Simulation summary

formula & space group & functional & magnetic moment per formula unit [μB] \\
\hline
rhombohedral V2CaS3 & #167 & r²SCAN & 0.00 \\